Calculations on Rh2Si in Fm-3m with r2SCAN meta-GGA yield a Drude plasma frequency of 7.90 eV, a root mean square (RMS) electron velocity on the Fermi surface of 7.86 ×10⁵ m/s and a bulk resistivity × electron mean free path of 6.37 ×10⁻¹⁶ Ω m². With r2SCAN meta-GGA, we obtain for Sc2Zn3Al in P63/mmc a Drude plasma frequency of 3.76 eV, a root mean square (RMS) electron velocity on the Fermi surface of 3.67 ×10⁵ m/s, a bulk resistivity × electron mean free path of 13.9 ×10⁻¹⁶ Ω m², an ω_p,min of 3.09 eV, a highest plasma frequency ω_p in any direction of 4.05 eV and a best-axis ρλ of 12.5 ×10⁻¹⁶ Ω m². With r2SCAN meta-GGA, we obtain for FeIrVZn in F-43m a Drude plasma frequency of 2.09 eV, a root mean square (RMS) electron velocity on the Fermi surface of 1.59 ×10⁵ m/s and a bulk resistivity × electron mean free path of 21.1 ×10⁻¹⁶ Ω m². With r2SCAN meta-GGA, we obtain for AuPd5Sr8 in I-4 a Drude plasma frequency of 2.74 eV, a root mean square (RMS) electron velocity on the Fermi surface of 4.63 ×10⁵ m/s, a bulk resistivity × electron mean free path of 31.9 ×10⁻¹⁶ Ω m², an ω_p,min of 2.70 eV, a highest plasma frequency ω_p in any direction of 2.76 eV and a best-axis ρλ of 31.4 ×10⁻¹⁶ Ω m². Calculations on Ir3Ti5 in P6_3/mcm with r2SCAN meta-GGA yield a Drude plasma frequency of 2.60 eV, a root mean square (RMS) electron velocity on the Fermi surface of 1.97 ×10⁵ m/s, a bulk resistivity × electron mean free path of 16.4 ×10⁻¹⁶ Ω m², an ω_p,min of 1.79 eV, a highest plasma frequency ω_p in any direction of 3.72 eV and a best-axis ρλ of 9.00 ×10⁻¹⁶ Ω m². Calculations on CaMg5Sn2 in Immm with r2SCAN meta-GGA yield a Drude plasma frequency of 2.93 eV, a root mean square (RMS) electron velocity on the Fermi surface of 5.05 ×10⁵ m/s, a bulk resistivity × electron mean free path of 31.1 ×10⁻¹⁶ Ω m², an ω_p,min of 2.58 eV, a highest plasma frequency ω_p in any direction of 3.26 eV and a best-axis ρλ of 25.5 ×10⁻¹⁶ Ω m². Calculations on Ir2PtRh5 in I4/mmm with r2SCAN meta-GGA yield a Drude plasma frequency of 7.79 eV, a root mean square (RMS) electron velocity on the Fermi surface of 5.46 ×10⁵ m/s, a bulk resistivity × electron mean free path of 4.74 ×10⁻¹⁶ Ω m², an ω_p,min of 7.18 eV, a highest plasma frequency ω_p in any direction of 8.08 eV and a best-axis ρλ of 4.42 ×10⁻¹⁶ Ω m². With r2SCAN+rVV10, we obtain for Ba5InBr5 in C2/m a Drude plasma frequency of 0.88 eV, a root mean square (RMS) electron velocity on the Fermi surface of 2.51 ×10⁵ m/s, a bulk resistivity × electron mean free path of 166 ×10⁻¹⁶ Ω m², an ω_p,min of 0.83 eV, a highest plasma frequency ω_p in any direction of 0.94 eV and a best-axis ρλ of 158 ×10⁻¹⁶ Ω m².